Simulation summary

[PBE] K2TaNbO6 (Fm-3m): unit cell volume = 522.0 Å³, number of atoms in the cell = 40
[PBEsol] monoclinic FePd8CuNi (Cm, no. 8): unit cell volume = 302.7 Å³, number of atoms in the cell = 22
[r2SCAN] Cr3Fe (P2/m): unit cell volume = 49.28 Å³, number of formula units Z = 1
[r2SCAN] tetragonal Cu2CrO4 (I4_1/amd, no. 141): unit cell volume (28 atoms) = 297.6 Å³, volume per atom = 10.63 Å³
[r2SCAN] rhombohedral MgZn4Se2Te3 (R3m, no. 160): unit cell volume (hexagonal axes) = 812.7 Å³, number of formula units Z = 3
[MACE-MPA-0+D3(BJ) (machine-learned potential)] tetragonal RbAlH4 (I-4m2, no. 119): unit cell volume (12 atoms) = 193.4 Å³
[HSE06] orthorhombic Rb2KAs (Cmcm, no. 63): unit cell volume = 658.0 Å³, number of atoms in the cell = 16
[r²SCAN+rVV10] ThSnBr6 (P42/m): unit cell volume = 496.8 Å³, number of formula units Z = 2
[r2SCAN] monoclinic Na3InO3 (P2_1/c, no. 14): unit cell volume = 418.6 Å³, number of formula units Z = 4
[r2SCAN] trigonal Mn2Sn (P31m, no. 157): unit cell volume (Z = 3) = 161.5 Å³, volume per atom = 17.94 Å³
[PBE+D3(BJ)] rhombohedral Sb2Se2Te (R-3m, no. 166): unit cell volume (hexagonal axes, 15 atoms) = 418.0 Å³
[r2SCAN] hexagonal Ti4AuGaC2 (P-6m2, no. 187): unit cell volume = 109.8 Å³, number of atoms in the cell = 8